Calculated properties

Zr3IrTe3 in No. 176 was studied in r2SCAN+rVV10 (remark: the magnetic order is undecided), where its net moment equals 0.00 μB/formula unit.
Within PBEsol+SOC, Rb2LiCrBr6 in No. 164 (remark: other calculations of this phase find no net moment) is found to have a net moment of 3.00 μB/formula unit.
Within PBE, Ta3VTe8 in No. 156 (remark: another spin order may be lower) is found to have a net moment of 0.81 μB/formula unit.
Within r2SCAN, RePtAg in No. 166 is found to have a net moment of 0.00 μB/formula unit.